Calculated properties

Li4YSbO6 (C2); r2SCAN shifted to the HSE06 gap; direct absorption onset at α = 1 μm⁻¹ 5.44 eV; calculated onset energy in excess of the band gap E_g 0.27 eV; direct absorption onset at α = 10 μm⁻¹ 5.98 eV; absorption coefficient at 589 nm from direct transitions 0.00 per μm; maximum theoretical PV efficiency for a 0.5-micrometer-thick absorber (direct absorption only) 0.0 %